orthorhombic Mg2N2Zn (Ibam, no. 72) was studied in DFT-r2SCAN, where its net moment per formula unit equals 0.00 μB.